Simulation summary

## C3P2Sc8 [C2/m, no. 12]
r2SCAN results
resistivity times mean free path along worst axis: 58.7 ×10⁻¹⁶ Ω m²
spin polarisation of current: 4 %

## Ag2BiPuSe4 [P2/m, no. 10]
r2SCAN results
sizes of spin moments (with spin-orbit coupling, Pu): 4.65 μB

## Ag3F8Zr [Pm-3m, no. 221]
HSE06 results
theoretical band gap: 0.0 eV

## SrHfWO6 [P-31c], at 300 K
r2SCAN results
median free path (heat carriers): 27 nm
median speed (heat carriers): 2.3 km/s
median lifetime (heat carriers): 9.7 ps

## Ir2NiZn3Zr3 [P-62m, no. 189]
r2SCAN results
reflectance (450 nm): 56 %
reflectance (550 nm): 59 %
reflectance (633 nm): 53 %
reflectance (650 nm): 52 %

## Ca3Ge2P4 (10-1) surface [P21/c, no. 14], Ge-terminated, with GeP beneath
r2SCAN results
outer atoms move out from slab middle (Ge): -0.59 Å

## CuTi4Zn [P4/mmm, no. 123]
PBEsol results
volume: 15 Å³ per atom

## CrKO8W2 [P-3m1, no. 164]
HSE06 results
theoretical band gap: 4.7 eV